PrRhSi (space group No. 129) | DFT (PBEsol) | density of states within about 0.2 eV of the Fermi energy 2.021 states/eV per atom | degree of spin polarisation around EF 86.05 % | maximum spin magnetic moment on a single atom 1.984 μ_B
YbPd5Al2 (space group I4/mmm) | DFT (PBEsol) (remark: doubtful) | density of states within about 0.2 eV of the Fermi energy 2.815 states/eV per atom
LuBiO2 (space group No. 166) | LDA (VWN) | density of states within about 0.2 eV of the Fermi energy 0.132 states/eV per atom
Ti3Co2Cu, (110) slab, around 8 angstroms thick, outermost cobalt swapped out for iridium | hybrid DFT (HSE06) | density of states within about 0.2 eV of the Fermi energy 0.526 states/eV per atom | degree of spin polarisation around EF 20.77 % | maximum spin magnetic moment on a single atom 1.733 μ_B
Zr6PtCu (space group No. 200) | DFT (r2SCAN) | density of states within about 0.2 eV of the Fermi energy 1.156 states/eV per atom
CaPdTe (space group P-6m2) | hybrid DFT (HSE06) | density of states within about 0.2 eV of the Fermi energy 0.139 states/eV per atom
Zr2SiC (space group P63/mmc), +1% biaxial strain in the (0001) plane | DFT (r2SCAN) | density of states within about 0.2 eV of the Fermi energy 0.381 states/eV per atom | strain energy 2.854 meV atom⁻¹ | mean in-plane stress σ∥ (positive = tensile) 2.643 GPa
potassium peroxodicarbonate (space group No. 167) | DFT (r2SCAN) | density of states within about 0.2 eV of the Fermi energy 1.086 states/eV per atom
YScNi2Al4 (space group No. 38) | DFT (PBEsol) | density of states within about 0.2 eV of the Fermi energy 0.488 states/eV per atom | GH 63.28 GPa | VRH-averaged elastic modulus E 158.1 GPa | VRH Poisson's ratio 0.249 | longitudinal acoustic velocity (polycrystalline average) 6.461 km/s | transverse acoustic velocity vT in polycrystalline form 3.735 km/s
MgRhCuSn (110) surface (space group No. 216), 11.1 Å thick | DFT (r2SCAN) | density of states within about 0.2 eV of the Fermi energy 0.402 states/eV per atom
UCo4Ga (space group No. 216) | DFT (r2SCAN) | density of states within about 0.2 eV of the Fermi energy 1.039 states/eV per atom
Ta4Ti3 (space group No. 191), cell parameters taken from Ta4V3 | r2SCAN+SOC | density of states within about 0.2 eV of the Fermi energy 1.285 states/eV per atom
WCu3 (space group No. 194) | DFT (PBEsol) | density of states within about 0.2 eV of the Fermi energy 0.665 states/eV per atom
Mg4La2PtAg (010) surface (space group No. 38), 4.4 Å thick | hybrid DFT (HSE06) | density of states within about 0.2 eV of the Fermi energy 0.620 states/eV per atom
TiCoGe, (10-10) film, about 10 Å thick (on the ordered crystal's own axes), with Mo for the outermost Co | DFT (PBEsol) | density of states within about 0.2 eV of the Fermi energy 0.761 states/eV per atom
dimanganese boride (space group No. 140), +2% biaxial strain parallel to (100) | DFT (r2SCAN) | density of states within about 0.2 eV of the Fermi energy 0.847 states/eV per atom | strain energy 12.73 meV atom⁻¹ | mean in-plane stress σ∥ (positive = tensile) 11.54 GPa
NbIr2Cu (space group P4/mmm) | MGGAC | density of states within about 0.2 eV of the Fermi energy 0.235 states/eV per atom | ⟨vF⟩ 5.660 10⁵ m/s
TiTaCr4 (space group No. 216) | optB88-vdW | density of states within about 0.2 eV of the Fermi energy 0.683 states/eV per atom
Ta3Mo5 (100) surface (space group No. 107), 4.5 Å thick | DFT (r2SCAN) | density of states within about 0.2 eV of the Fermi energy 1.205 states/eV per atom
L10 VIr (space group No. 123), +1% (100) biaxial strain, out-of-plane dimension fixed | DFT (PBEsol) | density of states within about 0.2 eV of the Fermi energy 1.107 states/eV per atom | ⟨vF⟩ 4.434 10⁵ m/s | strain energy 5.956 meV atom⁻¹ | mean in-plane stress σ∥ (positive = tensile) 6.835 GPa
Co2CrTe4 (space group P-42m) | r2SCAN+rVV10 (remark: not the ground state) | density of states within about 0.2 eV of the Fermi energy 0.771 states/eV per atom | degree of spin polarisation around EF -1.78 % | maximum spin magnetic moment on a single atom 2.754 μ_B
CaAgGa4 (space group C2/m), (110) surface, 15.3 Å film | hybrid DFT (HSE06) | density of states within about 0.2 eV of the Fermi energy 0.307 states/eV per atom
Nb2CN (space group No. 59) | MS0 | density of states within about 0.2 eV of the Fermi energy 0.383 states/eV per atom
LaPtPd2Ga2 (space group No. 65), -1.2% biaxial strain parallel to (010) | mBEEF | density of states within about 0.2 eV of the Fermi energy 0.445 states/eV per atom